Simulation summary

r2SCAN meta-GGA run on (100) YTiIr2Al surface (space group #119), t_film = 6.0 Å finished: surface energy σ = 1.7 J m-2
r2SCAN+rVV10 run on (010) Cs2SiSe4 surface (space group #12) finished: surface energy σ = 0.2 J m-2
r2SCAN+rVV10 run on (001) SiSeS surface (space group #59) finished: surface energy σ = 0.1 J m-2
r2SCAN meta-GGA run on (110) UCrC2 surface (space group #62) finished: surface energy σ = 2.1 J m-2
r2SCAN meta-GGA run on (221) CsRbHfMoN4 surface (space group #198) (remark: perhaps lowered by a distortion) finished: surface energy σ = 1.2 J m-2
r2SCAN meta-GGA run on (001) Sr2La2Cr3SbO12 surface (space group #12) finished: surface energy σ = 1.3 J m-2
r2SCAN meta-GGA run on Hf2ZrC2N (space group P-3m1), (11-20) surface, 9.8 Å film finished: surface energy σ = 3.5 J m-2
DFT-LDA run on (0001) Ti3Nb2Al2 surface (space group #166), t_film = 13.3 Å (remark: doubtful: it includes the strain energy of another functional's geometry) finished: surface energy σ = 2.7 J m-2